Simulation summary

Hole carriers in AgRhS2 (R-3m) was studied in HSE06 + spin-orbit coupling, where its Seebeck coefficient at 900 K and a carrier concentration of 1e+18 cm⁻³ equals 805 μV/K, its Seebeck coefficient at 900 K and a carrier concentration of 1e+19 cm⁻³ equals 609 μV/K, its Seebeck coefficient at 900 K and a carrier concentration of 1e+20 cm⁻³ equals 411 μV/K and its Seebeck coefficient at 900 K and a carrier concentration of 1e+21 cm⁻³ equals 216 μV/K.
Holes in Sr(BH4)2 (Pbcn) was studied in r2SCAN + spin-orbit coupling, where its Seebeck coefficient at 900 K and a carrier concentration of 1e+18 cm⁻³ equals 764 μV/K, its Seebeck coefficient at 900 K and a carrier concentration of 1e+19 cm⁻³ equals 566 μV/K, its Seebeck coefficient at 900 K and a carrier concentration of 1e+20 cm⁻³ equals 369 μV/K and its Seebeck coefficient at 900 K and a carrier concentration of 1e+21 cm⁻³ equals 184 μV/K.
Hole carriers in SrCa6O(PO4)4 (R-3m) was studied in HSE06 + spin-orbit coupling (remark: The holes are so heavy that they may hop rather than move in bands, which the calculation assumes), where its Seebeck coefficient at 900 K and a carrier concentration of 1e+18 cm⁻³ equals 816 μV/K, its Seebeck coefficient at 900 K and a carrier concentration of 1e+19 cm⁻³ equals 618 μV/K, its Seebeck coefficient at 900 K and a carrier concentration of 1e+20 cm⁻³ equals 419 μV/K and its Seebeck coefficient at 900 K and a carrier concentration of 1e+21 cm⁻³ equals 214 μV/K.
Within r2SCAN + spin-orbit coupling, free carriers (electrons) in Ag2ZnScF7 (Imm2) is found to have a Seebeck coefficient at 900 K and a carrier concentration of 1e+18 cm⁻³ of -568 μV/K, a Seebeck coefficient at 900 K and a carrier concentration of 1e+19 cm⁻³ of -371 μV/K and a Seebeck coefficient at 900 K and a carrier concentration of 1e+20 cm⁻³ of -184 μV/K.
Hole carriers in MgP2 (P43212) was studied in r2SCAN + spin-orbit coupling, where its Seebeck coefficient at 900 K and a carrier concentration of 1e+18 cm⁻³ equals 781 μV/K, its Seebeck coefficient at 900 K and a carrier concentration of 1e+19 cm⁻³ equals 584 μV/K, its Seebeck coefficient at 900 K and a carrier concentration of 1e+20 cm⁻³ equals 386 μV/K and its Seebeck coefficient at 900 K and a carrier concentration of 1e+21 cm⁻³ equals 191 μV/K.
Within r2SCAN + spin-orbit coupling, free carriers (electrons) in magnesium chloroaluminate (C2/c) is found to have a Seebeck coefficient at 900 K and a carrier concentration of 1e+18 cm⁻³ of -541 μV/K, a Seebeck coefficient at 900 K and a carrier concentration of 1e+19 cm⁻³ of -345 μV/K and a Seebeck coefficient at 900 K and a carrier concentration of 1e+20 cm⁻³ of -161 μV/K.
Within HSE06 + spin-orbit coupling, free carriers (electrons) in YBiO4 (I41/a) is found to have a Seebeck coefficient at 900 K and a carrier concentration of 1e+18 cm⁻³ of -527 μV/K, a Seebeck coefficient at 900 K and a carrier concentration of 1e+19 cm⁻³ of -331 μV/K and a Seebeck coefficient at 900 K and a carrier concentration of 1e+20 cm⁻³ of -152 μV/K.
Within HSE06 + spin-orbit coupling, hole carriers in CdZnSe2 (Cm) is found to have a Seebeck coefficient at 900 K and a carrier concentration of 1e+18 cm⁻³ of 664 μV/K, a Seebeck coefficient at 900 K and a carrier concentration of 1e+19 cm⁻³ of 467 μV/K, a Seebeck coefficient at 900 K and a carrier concentration of 1e+20 cm⁻³ of 276 μV/K and a Seebeck coefficient at 900 K and a carrier concentration of 1e+21 cm⁻³ of 120 μV/K.
Within r2SCAN + spin-orbit coupling, hole carriers in MgSnF4 (P-1) is found to have a Seebeck coefficient at 900 K and a carrier concentration of 1e+18 cm⁻³ of 733 μV/K, a Seebeck coefficient at 900 K and a carrier concentration of 1e+19 cm⁻³ of 534 μV/K, a Seebeck coefficient at 900 K and a carrier concentration of 1e+20 cm⁻³ of 336 μV/K and a Seebeck coefficient at 900 K and a carrier concentration of 1e+21 cm⁻³ of 143 μV/K.
Within r2SCAN + spin-orbit coupling, hole carriers in Cu2WO4 (P-1) (remark: The undoped crystal's own electrons and holes change the coefficient by 10 μV/K or more up to 10¹⁹ per cm³ at 900 K, and the second set's often at heavier doping and lower temperature too. Those values, of which some even have their sign reversed, hang on the gap, and on giving electrons and holes the same relaxation time. r2SCAN usually makes a gap too narrow. HSE06 gives these bands a gap of 2.29 eV; The holes are so heavy that they may hop rather than move in bands, which the calculation assumes) is found to have a Seebeck coefficient at 900 K and a carrier concentration of 1e+18 cm⁻³ of -4 μV/K, a Seebeck coefficient at 900 K and a carrier concentration of 1e+19 cm⁻³ of 574 μV/K, a Seebeck coefficient at 900 K and a carrier concentration of 1e+20 cm⁻³ of 403 μV/K and a Seebeck coefficient at 900 K and a carrier concentration of 1e+21 cm⁻³ of 204 μV/K.
Hole carriers in zinc-blende cadmium monoxide was studied in r2SCAN + spin-orbit coupling (remark: The undoped crystal's own electrons and holes change the coefficient by 10 μV/K or more up to 10¹⁹ per cm³ at 300 K, up to 10²⁰ at 600 K and up to 10²⁰ at 900 K, and the second set's often at heavier doping and lower temperature too. Those values, of which some even have their sign reversed, hang on the gap, and on giving electrons and holes the same relaxation time. r2SCAN usually makes a gap too narrow. HSE06 gives these bands a gap of 0.97 eV), where its Seebeck coefficient at 900 K and a carrier concentration of 1e+18 cm⁻³ equals -66 μV/K, its Seebeck coefficient at 900 K and a carrier concentration of 1e+19 cm⁻³ equals -49 μV/K, its Seebeck coefficient at 900 K and a carrier concentration of 1e+20 cm⁻³ equals 156 μV/K and its Seebeck coefficient at 900 K and a carrier concentration of 1e+21 cm⁻³ equals 222 μV/K.
Within HSE06 + spin-orbit coupling, electrons in BiTaO4 (Pnna) is found to have a Seebeck coefficient at 900 K and a carrier concentration of 1e+18 cm⁻³ of -731 μV/K, a Seebeck coefficient at 900 K and a carrier concentration of 1e+19 cm⁻³ of -533 μV/K, a Seebeck coefficient at 900 K and a carrier concentration of 1e+20 cm⁻³ of -336 μV/K and a Seebeck coefficient at 900 K and a carrier concentration of 1e+21 cm⁻³ of -148 μV/K.
Within r2SCAN + spin-orbit coupling, holes in Mg2Ge2As3P (C2) is found to have a Seebeck coefficient at 900 K and a carrier concentration of 1e+18 cm⁻³ of 666 μV/K, a Seebeck coefficient at 900 K and a carrier concentration of 1e+19 cm⁻³ of 470 μV/K, a Seebeck coefficient at 900 K and a carrier concentration of 1e+20 cm⁻³ of 285 μV/K and a Seebeck coefficient at 900 K and a carrier concentration of 1e+21 cm⁻³ of 135 μV/K.
Within r2SCAN + spin-orbit coupling, free carriers (electrons) in TmBi2O4Cl (P4/mmm) is found to have a Seebeck coefficient at 900 K and a carrier concentration of 1e+18 cm⁻³ of -491 μV/K, a Seebeck coefficient at 900 K and a carrier concentration of 1e+19 cm⁻³ of -296 μV/K and a Seebeck coefficient at 900 K and a carrier concentration of 1e+20 cm⁻³ of -125 μV/K.
Within HSE06 + spin-orbit coupling, free carriers (electrons) in Sr2Bi2O5 (P21/m) is found to have a Seebeck coefficient at 900 K and a carrier concentration of 1e+18 cm⁻³ of -717 μV/K, a Seebeck coefficient at 900 K and a carrier concentration of 1e+19 cm⁻³ of -519 μV/K, a Seebeck coefficient at 900 K and a carrier concentration of 1e+20 cm⁻³ of -322 μV/K and a Seebeck coefficient at 900 K and a carrier concentration of 1e+21 cm⁻³ of -131 μV/K.
Within HSE06 + spin-orbit coupling, holes in BaGa2SiS6 (P1) is found to have a Seebeck coefficient at 900 K and a carrier concentration of 1e+18 cm⁻³ of 799 μV/K, a Seebeck coefficient at 900 K and a carrier concentration of 1e+19 cm⁻³ of 600 μV/K, a Seebeck coefficient at 900 K and a carrier concentration of 1e+20 cm⁻³ of 402 μV/K and a Seebeck coefficient at 900 K and a carrier concentration of 1e+21 cm⁻³ of 204 μV/K.